According to PBEsol+DMFT, ZrTa2VS8 (P2/m, No. 10) has an electronic heat capacity coefficient γ of 48.49 mJ/(mol K²).
At the PBEsol+DMFT level, Ni4Cu3 (R3, No. 146) (fixed Pt4Cu3 cell) shows an electronic heat capacity coefficient γ of 98.00 mJ/(mol K²).
According to PBEsol+DMFT, Hf2Co4AgAu (I4/mmm, No. 139) has an electronic heat capacity coefficient γ of 54.952 mJ/(mol K²).
According to PBEsol+DMFT, HfRhNiSn (F-43m) has an electronic heat capacity coefficient γ of 6.964 mJ/(mol K²).
At the PBEsol+DMFT level, Fe4Co3PdB4 (Amm2, No. 38) (shear strain of +5.4% between the [100] and [010] directions) shows an electronic heat capacity coefficient γ of 123.7 mJ/(mol K²).
At the PBEsol+DMFT level, W3MoN4 (Pmm2, No. 25) shows an electronic heat capacity coefficient γ of 10.592 mJ/(mol K²).
At the PBEsol+DMFT level, NiGaSe2 (P-4m2, No. 115) (pressure: 6 GPa) shows an electronic heat capacity coefficient γ of 25.960 mJ/(mol K²).
According to PBEsol+DMFT, the (110) surface of WMo2Co2 (I4mm) (10.9 Å film) has an electronic heat capacity coefficient γ of 24.750 mJ/(mol K²).
At the PBEsol+DMFT level, Nb3ZnIn2 (P4/mmm, No. 123) (pressure: 9 GPa) shows an electronic heat capacity coefficient γ of 6.666 mJ/(mol K²).
At the PBEsol+DMFT level, NbCoNiAl (F-43m) shows an electronic heat capacity coefficient γ of 18.424 mJ/(mol K²).
According to PBEsol+DMFT, RuIrGe2 (Pmc21, No. 26) has an electronic heat capacity coefficient γ of 3.304 mJ/(mol K²).
According to PBEsol+DMFT, MgCoIrSn (F-43m, No. 216) (+3% biaxial strain parallel to (110)) has an electronic heat capacity coefficient γ of 12.796 mJ/(mol K²).
According to PBEsol+DMFT, Ca2Co3PdGe2P2 (C2, No. 5) has an electronic heat capacity coefficient γ of 37.90 mJ/(mol K²).
According to PBEsol+DMFT, MgTaCo2 (P4/mmm) has an electronic heat capacity coefficient γ of 15.820 mJ/(mol K²).
According to PBEsol+DMFT, Hf15Ru (Pm-3m, No. 221) has an electronic heat capacity coefficient γ of 52.99 mJ/(mol K²).
At the PBEsol+DMFT level, Ni5Al (P-62m, No. 189) shows an electronic heat capacity coefficient γ of 39.846 mJ/(mol K²).
According to PBEsol+DMFT, Fe4IrAl5 (P4/mmm) has an electronic heat capacity coefficient γ of 45.81 mJ/(mol K²).
At the PBEsol+DMFT level, Ta2ZrMoP4 (P3m1, No. 156) shows an electronic heat capacity coefficient γ of 5.560 mJ/(mol K²).
At the PBEsol+DMFT level, V4CN (P-3m1, No. 164) (fixed Ta4CN cell) shows an electronic heat capacity coefficient γ of 15.006 mJ/(mol K²).
At the PBEsol+DMFT level, FeO2 (P42nm, No. 102) (uniaxial strain ε = +0.8% along [100]) shows an electronic heat capacity coefficient γ of 58.44 mJ/(mol K²).
At the PBEsol+DMFT level, Ni2Ga2Al (P-3m1) shows an electronic heat capacity coefficient γ of 3.615 mJ/(mol K²).
According to PBEsol+DMFT, RhCo4 (R-3m, No. 166) has an electronic heat capacity coefficient γ of 68.85 mJ/(mol K²).
According to PBEsol+DMFT, Co2Pd2Ni5 (C2/m) has an electronic heat capacity coefficient γ of 277.56 mJ/(mol K²).
According to PBEsol+DMFT, PdTeSe4 (P2/m, No. 10) has an electronic heat capacity coefficient γ of 5.634 mJ/(mol K²).
According to PBEsol+DMFT, Ru4IrCo (P3m1, No. 156) has an electronic heat capacity coefficient γ of 24.780 mJ/(mol K²).
According to PBEsol+DMFT, VPtSe4 (C2/m) has an electronic heat capacity coefficient γ of 37.500 mJ/(mol K²).
At the PBEsol+DMFT level, the (100) surface of Hf3NbCN2 (I4mm, No. 107) (4.5 Å thick) shows an electronic heat capacity coefficient γ of 9.219 mJ/(mol K²).
At the PBEsol+DMFT level, Ti2Ag2CoCuAl2 (P-4m2) (on the lattice of Ti2Rh2CoCuAl2) shows an electronic heat capacity coefficient γ of 14.752 mJ/(mol K²).
According to PBEsol+DMFT, FeB (Cmcm, No. 63) (-1.2% biaxial strain parallel to (001)) has an electronic heat capacity coefficient γ of 28.70 mJ/(mol K²). In the lab, unstrained FeB (Pnma) shows a Sommerfeld coefficient of 10.33 mJ/(mol K²).
According to PBEsol+DMFT, FeIr4 (C2/m, No. 12) (-3% biaxial strain parallel to (001)) has an electronic heat capacity coefficient γ of 19.660 mJ/(mol K²).
According to PBEsol+DMFT, Co3PdNi (Cmcm, No. 63) has an electronic heat capacity coefficient γ of 89.00 mJ/(mol K²).
According to PBEsol+DMFT, YNi4As2 (P42/mnm, No. 136) has an electronic heat capacity coefficient γ of 15.393 mJ/(mol K²).